DFT results

monoclinic MgCu2Y2S5 (space group C2/m) by r²SCAN+rVV10 => volume 18 Å³/atom
rhombohedral Cu3K2RbP2 (space group R-3m), +1.5% [11-20] uniaxial strain by PET-OMat-S+D3(BJ) (machine-learned potential) => volume 23 Å³/atom
cubic ReCs2I6 (space group Fm-3m) by r²SCAN+rVV10 => volume 41 Å³/atom
orthorhombic NaSiAsS (space group Amm2) by r²SCAN+rVV10 => volume 21 Å³/atom